## CsCl-type quicklime
PBEsol+D3(BJ) results
energy relative to the rocksalt structure: 433.1 meV/atom